Calculations on trigonal NaLaS$_2$ (#164) with r2SCAN+rVV10 yield a unit cell volume (Z = 3) of 305.2 Å³ and a volume per atom of 25.43 Å³.